3R-niobium disulfide, [11-20]–[1-100] shear strain: +2.25% by r2SCAN+D3(BJ)-ATM+SOC → density of states within about 0.2 eV of the Fermi energy 0.907 states/eV per atom, mean Fermi velocity ⟨v_F⟩ 2.193 10⁵ m/s, E_strain 1.818 meV per atom, shear component of the stress tensor 1.310 GPa
Hf4Cu4Sn2Si2AsP3 (space group #42) by DFT-r2SCAN → ρ_calc 9.127 g/cm3, average nearest-neighbor distance 2.561 Å, lattice parameter a 7.394 Å, b-axis lattice constant 7.394 Å, length of lattice vector c 19.03 Å, average distance between As and its 8 nearest neighbours 2.636 Å
germanium disulfide (GeS2) (space group #137) by r2SCAN+rVV10 shifted to the HSE06 gap → ordinary-ray index of refraction at a wavelength of 589 nm 2.54, c-axis refractive index at 589 nm 2.55 [experimental value: GeS2 (amorphous): refractive index 2.1635 (at 532 nm), refractive index 2.2 (at 589 nm)]
sodium perrhenate (NaReO4) (space group #88), free holes by r2SCAN+SOC → maximum PF/τ at 300 K 13 ×10¹⁰ W/(m K² s), maximum PF/τ at 600 K 23 ×10¹⁰ W/(m K² s), maximum PF/τ at 900 K 27 ×10¹⁰ W/(m K² s)
Ru6Pd5Ni (space group #71) by PET-OMat-S (machine-learned potential) → bulk modulus B 230 GPa
HfZrN2 (space group #194) by DFT-r2SCAN → average volume per atom 11.9 Å³ per atom
CdZn2S3 (space group #9), hydrogen in an interstitial position (H_i), at the defect's most favorable μ limit by r2SCAN with HSE06 band edges → formation energy ΔE_f with the Fermi level at the center of the bandgap 1.72 eV
HfHSBr (space group #160) by r2SCAN+rVV10 → exfoliation energy 22.6 meV/Å^2, E_exfoliation 60 meV per atom, exfoliation energy from a more stable stacking 23.1 meV/Å^2, work function difference ΔΦ between the two faces of the monolayer 1.65 eV
BaCaGe (space group #62) by DFT-r2SCAN → 5p orbital population per Ba atom (occupied states) 6.0, normalized first moment of the occupied Ba 5p projected density of states about the VBM -13.82 eV, 4s orbital population per Ge atom (occupied states) 1.7, normalized first moment of the occupied Ge 4s projected density of states about the VBM -7.10 eV, 4p orbital population per Ge atom (occupied states) 4.4, normalized first moment of the occupied Ge 4p projected density of states about the VBM -0.85 eV
Zn2SnS4 (space group #121) by r2SCAN shifted to the HSE06 gap → ordinary-ray index of refraction at a wavelength of 589 nm 2.51, c-axis refractive index at 589 nm 2.50
Cd4TeSe3 (space group #160) by r2SCAN+SOC → hole-band spin splitting 0.00 meV, CB spin splitting 0.00 meV, spin-splitting strength α in the conduction band 0.13 eV Å
Ga3AlBSb5 (space group #160), (0001) in-plane biaxial strain of +2% by PET-OMat-S (machine-learned potential) → average volume per atom 28.5 Å³ per atom
TiFe4In (space group #216) by DFT-r2SCAN → μ_Ti -1.31 μB, μ_Fe 2.49 μB, μ_In -0.09 μB
Ba3NiTa2O9 (space group P-3m1) by r2SCAN+U → slope of ω(P) for the highest-energy phonon 6.2 cm-1/GPa, mode Grüneisen parameter γ of the highest optical phonon 1.17, lowest Grüneisen parameter among modes from 50 cm-1 upward 0.44, B_0 154 GPa
LaZn2PN4 (space group #121) by DFT-r2SCAN → bulk modulus B 165 GPa
Sr2Pt3GaSn4 (space group #115) by DFT-r2SCAN → plasma energy 4.82 eV, rms Fermi velocity ⟨v_F²⟩^(1/2) 7.57 ×10⁵ m/s, ρ_0 × λ 16.5 ×10⁻¹⁶ Ω m², lowest plasma frequency ω_p 3.45 eV, maximum plasma frequency 5.38 eV, product of resistivity and electron mean free path along the most favourable axis 13.5 ×10⁻¹⁶ Ω m²
Al3VO6 (space group #13) by r2SCAN+U → bulk modulus B 246 GPa
monoclinic hafnium oxide (space group #14), vacancy-calcium pair (V_O–Ca_Hf) by DFT-r2SCAN (remark: the host may rearrange around Ca_Hf–v_O(+2); a lower state of Ca_Hf–v_O(+2) may be missing) → metastable (+1/+2) thermodynamic transition level above the valence band edge 0.05 eV
Sr2CN2F2 (space group #164) by HSE06+BSE → lowest direct exciton binding energy 1.322 eV, BSE refractive index at 589 nm 1.682
NiV (space group Pm-3m) by optB88-vdW+SOC → density of states within about 0.2 eV of the Fermi energy 1.690 states/eV per atom, largest on-site spin moment 0.855 μB, maximum absolute m_orb over all atomic sites 0.016 μB
Na2BaSnBr6 (space group R3) by r2SCAN+SOC → E_form -1.80 eV atom⁻¹
Eu4MgTi3O12 (space group #2) by DFT-r2SCAN → electronic density of states at the Fermi level N(E_F) 1.01 per eV per atom
disilicon dinitride oxide (Si2ON2) (space group #36), arsenic substitutional on silicon (As_Si) by r2SCAN, against HSE06's band edges → donor CTL below the CB minimum 2.99 eV, acceptor level above the VBM 3.62 eV, min(E_T − E_V, E_C − E_T) for the deepest defect level 2.99 eV
ScAuO2 (space group #194), (0001) in-plane biaxial strain of +1% by LAK → hole conductivity effective mass (directional harmonic mean) 0.661 mₑ